First-principles data

1. C$_{18}$H$_{12}$FNO$_3$ (P$\bar{1}$, #2): HSE computed E$_g$ (direct) 2.02 eV, computed band gap with SOC 1.96 eV
2. Cr1 Se3 U1 (Pnma, #62): r²SCAN Fermi-level density of states 0.46 per eV per atom
3. Ce1 O3 Rb2 (C2/m, #12): r²SCAN rms vibrational amplitude of rubidium along a single axis at T = 298 K 0.141 Å, rms vibrational amplitude of cerium along a single axis at T = 298 K 0.081 Å, rms vibrational amplitude of oxygen along a single axis at T = 298 K 0.106 Å
4. Cl1 P1 Pb1 Sr1 (Pmm2, #25): HISS computed band gap 1.1 eV
5. Cmcm NiB(010) on P-3m1 PtTe2(0001): r2SCAN+rVV10 work of separation (WoS) 1.08 J/m^2, smallest cross-interface atomic separation 2.50 Å, contact potential difference V$_{CPD}$ 0.68 eV
6. Mg2 Pd3 Si1 (R$\bar{3}$m, #166): r²SCAN real relative permittivity (n² − k²) at 633 nm -12, imaginary relative permittivity (2nk) at 633 nm 17
7. Nb2 Ta1 W1 (Fm$\bar{3}$m, #225): r²SCAN real relative permittivity (n² − k²) at 633 nm 0.03, imaginary relative permittivity (2nk) at 633 nm 21
8. GaP–GaAs$_{0.25}$P$_{0.6875}$Sb$_{0.0625}$ heterointerface, coherently strained to (001)-oriented In$_{0.125}$Ga$_{0.875}$P: HSE06 + SOC conduction band lineup (GaAs$_{0.25}$P$_{0.6875}$Sb$_{0.0625}$ measured from GaP) 0.102 eV, valence band lineup (GaP measured from GaAs$_{0.25}$P$_{0.6875}$Sb$_{0.0625}$) -0.317 eV, computed energy gap of GaP 2.069 eV, computed energy gap of GaAs$_{0.25}$P$_{0.6875}$Sb$_{0.0625}$ 1.854 eV
9. Ca2 S2 Se2 Si1 (Cc, #9): GGA-PBEsol cell volume per atom 24 Å³/atom
10. Mg2 Na3 O6 Sb1 (C2/m, #12): r²SCAN bulk modulus 107 GPa
11. ZnIn2SiAs4 (I-4): HSE cell volume per atom 25 Å³/atom
12. (110) Cr1 N3 Th2 surface (Immm, #71): r²SCAN surface energy 1.5 J/m^2
13. columbite NiNb$_2$O$_6$: r2SCAN+U average phonon frequency of the Ni atoms 214 1/cm, average phonon frequency of the Nb atoms 251 1/cm, average phonon frequency of the O atoms 451 1/cm
14. RbInP2Se7 (C2): r2SCAN+rVV10 average Bader volume per Rb atom 30.0 Å3, average Bader volume per In atom 16.9 Å3, average Bader volume per P atom 15.1 Å3, average Bader volume per Se atom 34.7 Å3
15. chalcopyrite CdSnP$_2$, hydrogen interstitial, in the growth limit that most favours this defect: r2SCAN+rVV10 with HSE06 band edges (remark: further charges may be stable) defect formation energy of the +1 charge state for E$_F$ at the valence band edge 0.63 eV, defect formation energy of the -1 charge state for E$_F$ at the valence band edge 2.92 eV
16. Y3NbPt12 (P4/mmm): r²SCAN avg. Bader charge (Y) 1.80 e, avg. Bader charge (Nb) 1.75 e, avg. Bader charge (Pt) -0.60 e
17. Au13 Zn3 (P4mm, #99): r²SCAN minimum Au–Zn interatomic distance 2.81 Å, d$_{NN}$(Au–Au) 2.85 Å
18. GeSi7O16 (P3121): r²SCAN principal component of the electric field gradient at the germanium site 1.43 ×10²¹ V/m², Ge quadrupolar asymmetry parameter η$_Q$ 0.66, Ge quadrupolar coupling magnitude 6.76 MHz, highest-frequency Ge NQR line 1.09 MHz
19. Cd2 Hg2 S2 Se1 Te1 (Pm, #6), under uniaxial strain of +2% in the [010] direction, other dimensions fixed: r²SCAN lowest q = 0 optical phonon frequency ν$_{opt}$ (minus sign if imaginary) 12.57 1/cm
20. Ru2ZnSn (Fm-3m): r²SCAN DOS at E$_F$ with SOC 0.86 per eV per atom
21. Ce2 Cl6 K1 (C2/c, #15): r2SCAN+U m$_e$*[001] 12 m0
22. Co2Hf3Si4 (C2/m), (110) surface, 7.1 Å film: GGA-PBEsol computed band gap 0.0 eV
23. Ge1 Hf1 O7 Si1 Sn1 (P1, #1): PET-OMAD-S (machine-learned potential) cell volume per atom 13 Å³/atom
24. La1 Pt2 Zn2 (P4/mmm, #123): r²SCAN heat of formation -0.9 eV atom⁻¹